Simulation summary

Cr$_{3}$B$_{4}$ (space group Immm) by MACE-MPA-0 (a learned potential that was trained on PBE), at its own relaxed structure and not DFT's -> cell volume V 110.9 Å³, number of atoms in the cell 14, volume per atom 7.920 Å³
Tl$_{4}$GeBi$_{2}$S (space group I$\bar{4}$2m) by HISS -> cell volume V (Z = 2) 551.4 Å³
KCN (space group Pmmn) by r2SCANh -> cell volume V (Z = 2) 135.1 Å³, volume per atom 22.51 Å³
Al$_{7}$Rh$_{2}$Pt$_{5}$ (space group Cmmm) by DFT-PBEsol -> cell volume V (Z = 2) 393.1 Å³, volume per atom 14.04 Å³
KCa2(HPO4)(H2PO4)3·2H2O (space group P1) by DFT-r2SCAN -> cell volume V 380.2 Å³, number of formula units Z 1, volume per atom 10.56 Å³
Co$_{7}$Hf$_{2}$ (space group C2/m) by DFT-r2SCAN -> cell volume V (18 atoms) 230.8 Å³
Rh$_{4}$Zr$_{4}$SbAs$_{3}$ (space group P$\bar{4}$3m) by DFT-HSE06 -> cell volume V 227.3 Å³, number of formula units Z 1
TaHfC$_{2}$ (space group R$\bar{3}$m) by DFT-r2SCAN -> cell volume V (hexagonal axes) 282.0 Å³, number of formula units Z 6, volume per atom 11.75 Å³
trigonal Se (space group P3121) by PET-MAD-S 1.6+D3(BJ) (machine-learned potential) -> cell volume V 82.75 Å³, number of atoms in the cell 3
SnPb$_{2}$Se$_{2}$Te (space group I4/mmm) by DFT (LDA) -> cell volume V 342.1 Å³, number of atoms in the cell 12, volume per atom 28.50 Å³
SnRh$_{3}$ (space group P6$_{3}$/mmc) by WC -> cell volume V 120.9 Å³, number of formula units Z 2
GaZnIrSr (space group R3m) by PET-OMat-S (machine-learned potential) -> cell volume V (hexagonal axes) 276.6 Å³, number of formula units Z 3